DFT results

compound & space group & theory & remark & net magnetization [μB/atom] \\
\hline
LiCa2NiN2 & Pmmm & r2SCAN meta-GGA & the magnetic order is undecided & 0.05 \\